DFT results

Crystal	Space group	Method	Remark	Result
tetragonal NiFe2 intermetallic	I4/mmm, no. 139	PBEsol	-	M_tot 5.65 μB per formula unit
KCuFe2O4	P-3m1	r²SCAN+U	-	magnetic moment 0.00 μB/formula unit
orthorhombic V2BC	Cmcm, no. 63	PBEsol	-	magnetic moment 0.00 μB per formula unit
Na2BeSe2	Ibam	r²SCAN+rVV10	-	net magnetic moment 0.00 μB per formula unit
rhombohedral CrP2Se6	R3, no. 146	rev-vdW-DF2	-	M_tot 2.00 μB per formula unit
tetragonal tantalum nitride (Ta3N4)	P4/mmm, no. 123	r2SCAN	-	net magnetic moment 0.00 μB per formula unit
cubic Ru5Ni3 intermetallic	Im-3m, no. 229	MS-B86bl	another spin order may be lower	total spin moment per formula unit 1.70 μB
hexagonal copper gold oxide (CuAuO2)	P63/mmc, no. 194	r2SCAN	-	total magnetic moment 1.67 μB per formula unit
monoclinic zinc chromium oxide (Zn2Cr3O8)	C2/m, no. 12	PBEsol	another spin order may be lower	magnetic moment 6.00 μB per formula unit
monoclinic magnesium indium oxide (Mg2InO4)	Cm, no. 8	r2SCAN	the magnetic order is undecided	M_tot per f.u. 0.11 Bohr magnetons
monoclinic CoNi3 intermetallic	C2/m, no. 12	PBEsol+SOC	another spin order may be lower	net moment per formula unit 3.47 μB
MnGa4	Im-3m	PBE+D3	in its own antiferromagnetic order	magnetic moment 0.00 μB per formula unit
Bi2O3	Pbcn	PBEsol	-	total spin moment per formula unit 0.00 μB
tetragonal terbium cobalt silicide (TbCo2Si2)	I4/mmm, no. 139	PBE	4f moments left out	M_tot per f.u. 0.00 Bohr magnetons
monoclinic cobalt molybdenum fluoride (CoMoF7)	P21/c, no. 14	r²SCAN+U+rVV10	-	total spin moment 0.00 μB per formula unit
ThAl2	P6/mmm	r²SCAN+rVV10	-	total magnetic moment per formula unit 0.00 μB
tetragonal In4GeSb2Te	I-42m, no. 121	r2SCAN	-	magnetic moment per formula unit 0.00 μB
Ca3Rh4Ga4	I-43m	r2SCAN	-	magnetic moment per formula unit 0.00 μB
triclinic LiBa7Ca8(O2)16	P1, no. 1	PBE0	the magnetic order is undecided	magnetic moment per formula unit 1.00 μB
TiP-type ZrAs	P63/mmc, no. 194	r2SCAN	-	total magnetic moment per formula unit 0.00 μB
tetragonal Fe6PtCo intermetallic	P4/mmm, no. 123	MS2	-	magnetic moment 18.69 μB/formula unit
Pd5Zn2As	Pbam	r2SCAN	-	net moment 0.00 μB/formula unit
rhombohedral copper silver iridium bromide (CuAgIrBr6)	R3, no. 146	LDA	doubtful: the smearing may have much effect on the result; another spin order may be lower	magnetic moment per formula unit 0.60 μB
monoclinic Ba(N3)2	P21/m, no. 11	r²SCAN+rVV10	-	magnetic moment 0.00 μB/formula unit
tetragonal Li4SrMg4 intermetallic	I4/mmm, no. 139	r2SCAN	-	total spin moment per formula unit 0.00 μB
orthorhombic ruthenium cadmium arsenide (RuCd7As16)	I222, no. 23	r²SCAN+rVV10	-	net moment per formula unit 0.00 μB
trigonal CoNi2In3 intermetallic	P-3m1, no. 164	MS1	another spin order may be lower	total spin moment per formula unit 1.85 μB
orthorhombic Cu3MgSi4O12	Pmna, no. 53	r²SCAN+U	the magnetic order is undecided	M_tot per f.u. 0.00 Bohr magnetons
monoclinic lanthanum manganese iridium arsenide (LaMn2Ir2As12)	C2/m, no. 12	r2SCAN	another spin order may be lower	M_tot per f.u. 1.00 Bohr magnetons
monoclinic Mo2SiO7	P2, no. 3	r²SCAN+rVV10	the magnetic order is undecided	magnetic moment 0.42 μB/formula unit
tetragonal NdPtAl3 intermetallic	I4mm, no. 107	r²SCAN+rVV10	4f moments left out	magnetic moment per formula unit 0.00 μB
monoclinic calcium bismuth palladium oxide (Ca2BiPdO6)	P21/c, no. 14	r2SCAN	-	magnetic moment 0.00 μB per formula unit